Calculated properties

Within r2SCAN, the (111) facet of G-phase Zr$_{6}$Co$_{7}$Al$_{16}$ (outermost layer 3 Al, subsurface Co$_{4}$Al$_{2}$) is found to have a workfunction of 4.5 eV.